Calculated properties

CuAu8 (I4/mmm) was studied in r2SCAN, where its density of states at the Fermi level with spin-orbit coupling equals 0.29 per eV per atom.
Y3CoB7 (Cmcm, no. 63) was studied in r2SCAN, where its elastic constant C11 equals 297 GPa, its elastic constant C12 equals 71.2 GPa, its elastic constant C13 equals 72.7 GPa, its elastic constant C22 equals 326 GPa, its elastic constant C23 equals 72.1 GPa and its elastic constant C33 equals 379 GPa.
Within r2SCAN, La4Ga2O (I4/mmm, no. 139) is found to have a DOS at the Fermi level of 0.58 per eV per atom.
Ag2BeSnS4 (I-42m, no. 121) was studied in HSE06+SOC, where its undoped conductivity σ along lattice vector a divided by scattering time τ at 900 K equals 0.0012 ×10¹⁸ per Ω m s and its intrinsic σ/τ along c at 900 K equals 0.00068 ×10¹⁸ per Ω m s.
Within r2SCAN, the (10-11) face of SrPdCuAl (R3m, no. 160) (terminated by half a plane of Al over Pd and, on the other side, terminated by half a plane of Al over Cu) is found to have an averaged surface energy E_surf of 1.17 J/m^2 and an average of the principal surface stresses (mean of both faces, tension positive) of 0.5 N/m.
CrB4 (chromium tetraboride) (Pnnm, no. 58) was studied in r2SCAN, where its first-neighbor distance r(B–B) equals 1.72 Å and its Cr–B nearest-neighbor distance equals 2.04 Å.
RbLiSnCl6 (P312, no. 149) (under 2 GPa) was studied in r2SCAN, where its total (electronic + ionic) dielectric constant equals 5.
Within r²SCAN+rVV10 with HSE06 band edges, the Va_S defect in SbS2 (C2/m, no. 12) (Wyckoff site 4i, x = 0.42, y = 0, z = 0.45) is found to have a transition level (2−/0) above Ev of 1.16 eV and a transition level (2−/0) below Ec of 0.56 eV.
Within r2SCAN, CaBi3Ge3As5O24 (P3, no. 143) is found to have a magnetic moment per atom of 0.0 μB/atom.
Nb6Mo5Al (Immm, no. 71) was studied in r2SCAN, where its elastic constant C11 equals 312 GPa, its elastic constant C12 equals 148 GPa, its elastic constant C13 equals 174 GPa, its elastic constant C22 equals 344 GPa, its elastic constant C23 equals 142 GPa and its elastic constant C33 equals 307 GPa.
Within r²SCAN+rVV10, trigonal MgI2 (0001) with a trigonal Ge2Sb2Te5 (0001) overlayer is found to have an ideal work of separation (W_sep) of 0.236 J/m^2, a minimum interfacial distance of 4.18 Å and an interface dipole potential of 0.160 eV.
ordered SnSe0.5S0.5 (P21/m, no. 11) was studied in r²SCAN+rVV10, where its Vzz(Se) equals -7.67 ×10²¹ V/m², its Se-site field-gradient asymmetry parameter equals 0.34, its Vzz(S) equals -4.21 ×10²¹ V/m², its S-site field-gradient asymmetry parameter equals 0.26, its magnitude of the S quadrupole coupling constant equals 7.06 MHz and its frequency of the uppermost S NQR line equals 3.57 MHz.
Li4SiGeS6 (Cm, no. 8) was studied in HSE06, where its atomic volume equals 20 Å³/atom.
Within r²SCAN+rVV10 shifted to the HSE06 gap, Cs2LaBiSe4 (P2/m, no. 10) is found to have a refractive index at 589 nm for light polarized nearly perpendicular to the ab plane of 2.66, a refractive index at 589 nm in a direction 6° from the a axis of 2.89 and a b-axis refractive index at 589 nm of 2.98.
Within r2SCAN, Tl2SiF6 (thallium hexafluorosilicate) (P-3m1, no. 164) is found to have a formation energy with respect to competing phases of -51 meV atom⁻¹.
Cs3(SeO4)2 (C2) was studied in r2SCAN, where its Nv at 300 K equals 8.4e+20 per cm³, its E(VB) − E(VB−1) in the spin channel of the valence-band maximum equals 0.01 eV and its splitting between the highest spin-up and highest spin-down valence states equals 0.08 eV.
Within r2SCAN, Ir-193 Moessbauer spectrometry of Ho5Ir3 (P4/ncc, no. 130) is found to have a mean isomer shift δ with respect to metallic iridium of 2.54 mm/s.
NiAl2 (I4/mcm, no. 140) was studied in r2SCAN, where its Vzz(Ni) equals -3.01 ×10²¹ V/m², its Ni-site field-gradient asymmetry parameter equals 0.00, its magnitude of the Ni quadrupole coupling constant equals 11.8 MHz, its frequency of the uppermost Ni NQR line equals 5.90 MHz, its Vzz(Al) equals -2.58 ×10²¹ V/m² and its Al-site field-gradient asymmetry parameter equals 0.69.
Within r²SCAN+rVV10 shifted to the HSE06 gap, Ba6Te3Se2S (C2/m) is found to have a n(0) of 2.27, a high-frequency dielectric constant ε∞ of 5.13, a refractive index at 589 nm of 2.44, a zero-frequency electronic birefringence Δn(0) of 0.007, a Δn(589 nm) of 0.002 and a direct-transition absorption onset at α = 1 × 10⁴ cm⁻¹ of 2.70 eV.
Within r2SCAN, Mg2NiPt (Cmmm) is found to have a Vzz(Mg) of -0.86 ×10²¹ V/m², a Mg-site field-gradient asymmetry parameter of 0.58, a magnitude of the Mg quadrupole coupling constant of 4.12 MHz, a frequency of the uppermost Mg NQR line of 1.17 MHz, a Vzz(Ni) of 0.97 ×10²¹ V/m² and a Ni-site field-gradient asymmetry parameter of 0.68.
Within r²SCAN+U, the (01-1) face of BaSr3Co4O12 (P1, no. 1) (terminated by 2 Sr over 2 O and, on the other side, terminated by BaSr over 2 O) is found to have an averaged surface energy E_surf of 0.67 J/m^2 and an average of the principal surface stresses (mean of both faces, tension positive) of 0.9 N/m.
Within r2SCAN, Cu2AuF6 (C2/c) is found to have a me* of 4.20 m0.
Mn2NiAl3 (P4/mmm) was studied in HSE06 (remark: doubtful), where its GH equals 76.21 GPa, its Hill-averaged Young's modulus equals 179.9 GPa, its elastic tensor component C11 equals 210.7 GPa, its elastic tensor component C12 equals 34.30 GPa, its elastic tensor component C13 equals 60.33 GPa and its elastic tensor component C33 equals 125.6 GPa.
The (110) surface of Cd2BeO3 (Cmc21) (ending in O over Cd, from the bulk band edges) was studied in HSE06, where its conduction band minimum below the vacuum level equals 4.0 eV.
The (010) surface of MgSiPAs (Cc) (16.5 Å film) was studied in LDA (remark: doubtful: it includes the strain energy of another functional's geometry), where its surface energy equals 0.9 J/m^2.
Within HSE06+D3(BJ), GeSeTe (Immm, no. 71) (under 1.5 GPa) is found to have an atomic volume of 27 Å³/atom.
Within HSE06+SOC, holes in Cs2RbBiF6 (Fm-3m, no. 225) is found to have a Seebeck coefficient at 600 K and a carrier concentration of 1e+18 cm⁻³ of 747 μV K⁻¹, a Seebeck coefficient at 600 K and a carrier concentration of 1e+19 cm⁻³ of 549 μV K⁻¹, a Seebeck coefficient at 600 K and a carrier concentration of 1e+20 cm⁻³ of 351 μV K⁻¹ and a Seebeck coefficient at 600 K and a carrier concentration of 1e+21 cm⁻³ of 152 μV K⁻¹.
In vacancy in InGa3N4 (P3m1) was studied in HSE06 (remark: further charges may be stable), where its double donor level (+/2+) above Ev equals 0.39 eV, its double donor level (+/2+) below Ec equals 1.47 eV, its donor level (0/+) above Ev equals 1.55 eV and its donor level (0/+) below Ec equals 0.30 eV.
Ge2Si11 (Pnma, no. 62) was studied in HSE06, where its computed smallest direct gap equals 1.26 eV, its computed band gap in the presence of spin-orbit coupling equals 1.25 eV, its crystallographic density Dx equals 2.80 g cm⁻³ and its formation energy with respect to competing phases equals 24 meV atom⁻¹.
Within rVV10, TaMoS3Te (P2/m, no. 10) is found to have a computed band gap Eg of 0.0 eV.
Within r2SCAN, Sr3SmRhO6 (R-3c) is found to have an average Sr vibrational frequency ωav of 143 cm^-1, an average Sm vibrational frequency ωav of 158 cm^-1, an average Rh vibrational frequency ωav of 246 cm^-1 and an average O vibrational frequency ωav of 380 cm^-1.
Within r2SCAN, La4CoIr (Cmmm, no. 65) is found to have a formation energy of -0.3 eV/atom.